{"formula": "ZrTi4Mn5", "sg": "P4/mmm", "xc": "r²SCAN", "V_zz at the Zr nucleus [×10²¹ V/m²]": -6.37, "zirconium electric field gradient (EFG) asymmetry parameter": 0.00, "modulus of the zirconium nuclear quadrupole coupling e²Qq/h [MHz]": 27.1, "highest ν_NQR(Zr) [MHz]": 8.13}
{"formula": "Dy₃TmS₆", "sg": "R3̄, rhombohedral", "xc": "r2SCAN+rVV10", "atomic volume [Å^3/atom]": 25.0}